Zr3GeN2 (P63/mmc); r2SCAN with the coupling to phonons; electronic heat capacity coefficient calculated with r2SCAN, after any correction for spin-orbit interaction 6.80 mJ/(mol K²)
pyrochlore Cd₂Ta₂O₇; r²SCAN; optical dielectric constant 5.15; ε_ion 114; refractive index n 2.27; Δn 0.000; sub-bandgap reflectance 0.151; electronic contribution to the polarizability 19.4 Å³ per formula unit
orthorhombic BaAu₂As₄ (Fddd); r2SCAN+rVV10; average net Bader charge per Ba atom 1.47 e; average net Bader charge per Au atom -0.42 e; average net Bader charge per As atom -0.16 e
SnMgSSe, sheet, +0.75% biaxial strain in its plane; WC; conduction-band effective mass 0.21 m_0
D1a WNi₄; PBEsol (remark: doubtful); basal-plane Drude plasma energy ħω_p 2.865 eV
monoclinic In₂UI₄Cl₂ (C2/m); r2SCAN+rVV10; spontaneous magnetization 0.069 T
monoclinic SrMn₂PtTe₆ (Pm); r²SCAN (remark: the magnetic order is undecided); net magnetization 0.23 μ_B/atom
monoclinic BaCeCrN₄ (P2₁/m); r²SCAN; closest Cr–N contact distance 1.69 angstrom; closest Ce–N contact distance 2.36 angstrom; closest Ba–N contact distance 2.80 angstrom